Computed values

r²SCAN run on dicalcium manganate in I41/acd, No. 142 finished: total spin moment per formula unit = 0.00 μB
r²SCAN run on Be2Al2S5 in C2, No. 5 finished: total spin moment = 0.00 μB per formula unit
r²SCAN run on BeCrF3 in Pm-3m, No. 221 finished: total magnetic moment = 0.00 μB/formula unit
r²SCAN+rVV10 run on half-Heusler titanium nickel stannide in F-43m, No. 216 finished: magnetic moment = 0.00 μB/formula unit
r²SCAN run on Ti6PtBi in Pm-3, No. 200 (remark: the magnetic order is undecided) finished: total magnetic moment = 0.00 μB/formula unit
HSE run on Ba3SnO4 in Pmn21 finished: magnetic moment per formula unit = 0.00 μB
GGA-PBEsol run on FeMn2Pt in Pmmm (remark: not the ground state; doubtful) finished: magnetic moment per formula unit = 1.95 μB
r²SCAN run on Ta3Co2Au3 in P2/m, No. 10 finished: net moment m per formula unit = 0.00 Bohr magnetons